Simulation summary

crystal & space group & system & theory & remark & result \\
\hline
Al$_4$In$_3$MgSr$_2$ & P$\bar{4}$m2, no. 115 & - & r²SCAN & - & In 5s PDOS per atom integrated over occupied states 1.1; normalized first moment of the occupied In 5s projected density of states about E$_F$ -6.47 eV; In 5p PDOS per atom integrated over occupied states 2.6; normalized first moment of the occupied In 5p projected density of states about E$_F$ -3.03 eV; Al 3p PDOS per atom integrated over occupied states 2.5; normalized first moment of the occupied Al 3p projected density of states about E$_F$ -2.85 eV \\
C12H10MgO5S & C2/c & H vacancy, site 8f at 0.19 0.31 0.2 & r2SCAN+rVV10 with HSE06 band edges & - & no. of unpaired electrons for defect charge 0 1; no. of unpaired electrons for defect charge -1 0.00 \\
CoCl$_2$·H$_2$O & Pna2$_1$, no. 33 & - & r2SCAN+U+rVV10 & - & calculated band gap 3.21 eV \\
B$_3$MoTi & Cmcm, no. 63 & - & r²SCAN & - & shortest B–B distance 1.75 Å; shortest Mo–B distance 2.32 Å; shortest Ti–B distance 2.36 Å \\
F$_{15}$FeZr$_3$ & R$\bar{3}$c, no. 167 & - & r2SCAN+U & - & VBM offset between the two spin channels 0.20 eV; opposite-spin conduction band edge above the CBM 1.85 eV \\
Li3Sn & Fm-3m & - & LDA & - & density of states N(E) averaged over approximately E$_F$ ± 0.2 eV 0.310 states/eV per atom; average Fermi velocity 8.384 10⁵ m/s \\
PdTi$_2$Zn$_5$ & I4/mmm, no. 139 & - & r²SCAN & - & worst-axis resistivity scaling figure of merit ρ$_0$ × λ 32.5 ×10⁻¹⁶ Ω m² \\
MnFe4 & Fmmm & - & r²SCAN & - & mass per unit volume 7.64 g/cm^3 \\
BaPRb & F$\bar{4}$3m, no. 216 & - & r²SCAN & - & enthalpy of formation -0.79 eV atom⁻¹ \\
Sr3Mg2Au3Sn & Amm2 & (010) surface, 13.5 Å film & HSE06 & - & work function Φ 2.79 eV \\
CdMnNbO$_6$Zn & P1, no. 1 & FM & GGA-PBEsol & - & magnetic moment 0.40 Bohr magnetons per atom \\
AuBa$_2$Cu & P6$_3$/mmc, no. 194 & uniaxial [1$\bar{1}$00] strain of +0.75% & r²SCAN & without LO-TO splitting & maximum zone-center phonon frequency (no LO-TO splitting) 132 cm⁻¹ \\